DFT results

Ca2CoCuN (P4/mmm) | r2SCAN | E_form -0.41 eV/atom
Ca8As5Br (I-4) | r2SCAN+rVV10 shifted to the HSE06 gap | calculated absorption onset energy minus bandgap 0.19 eV | direct-transition absorption onset at α = 10 × 10⁴ cm⁻¹ 2.53 eV | 589 nm absorption coefficient due to k-conserving transitions 0.00 per μm | ideal solar cell efficiency for a 0.5 μm thick absorber with direct absorption only 15.2 %
LaY3S6 (P2_1/m) | r2SCAN | Frohlich constant for electrons 1.62 | electron polaron binding energy 65 meV | m*_pol (electron) 1.0 m₀ | Fröhlich polaron coupling constant for holes 1.60 | polaron binding energy E_p (holes) 64 meV | h⁺ polaron eff. mass 0.94 m₀
HgGa2Se2 (R-3m) | r2SCAN+rVV10 (remark: At 298 K the displacement of Hg is too large for harmonic theory to hold) | Hg-projected mean phonon frequency 20 cm^-1 | Ga-projected mean phonon frequency 175 cm^-1 | Se-projected mean phonon frequency 153 cm^-1
Mg2CoAl3 (P6_3/mmc) | PBEsol+DMFT | largest long-lived d-shell local moment in the paramagnetic state 0.158 Bohr magnetons | highest instantaneous on-site magnetic moment of the d electrons 1.333 Bohr magnetons | quasiparticle mass enhancement 1/Z 1.188
CaCl2-type platinum dioxide(010) surface, outermost layer O, subsurface Pt | r2SCAN | vertical relaxation of surface oxygen (negative towards the centre of the slab) 0.29 Å
TiPt6Zn (P4/mmm) | r2SCAN | Fermi-level DOS projected onto Ti 3d orbitals (per eV per Ti atom) 0.27 | Fermi-level DOS projected onto Pt 5d orbitals (per eV per Pt atom) 0.76 | Fermi-level DOS projected onto Zn 3d orbitals (per eV per Zn atom) 0.006
GaAs (P42/mnm), holes | HSE06+SOC | peak relaxation-time-normalized power factor at 300 K 4.4 ×10¹⁰ W/(m K² s) | peak relaxation-time-normalized power factor at 600 K 17 ×10¹⁰ W/(m K² s) | peak relaxation-time-normalized power factor at 900 K 38 ×10¹⁰ W/(m K² s)
Ti2WSi2 (P4/mbm) | r2SCAN | modulus of rigidity 125 GPa | Young's modulus 308 GPa
In3Se2 (Fdd2), (010) surface, ending in half a plane of In over Se | r2SCAN+rVV10 | vertical relaxation of surface indium (negative towards the centre of the slab) -0.86 Å
Na3Ce2TiSe6 (C2/m) | r2SCAN+rVV10 shifted to the HSE06 gap | long-wavelength limit of the optical refractive index n_∞ 2.30 | ε_∞ 5.28 | real part of the complex refractive index at 589 nm 2.53 | long-wavelength Δn 0.178 | birefringence value (Δn) at λ = 589 nm 0.330 | direct-transition absorption onset at α = 1 × 10⁴ cm⁻¹ 2.18 eV
La3CuSi2 (Pnma) | r2SCAN | principal component of the electric field gradient at the copper site 7.81 ×10²¹ V/m² | copper electric field gradient (EFG) asymmetry parameter 0.13 | size of the Cu NMR quadrupolar coupling C_Q 41.5 MHz | highest Cu NQR frequency 20.8 MHz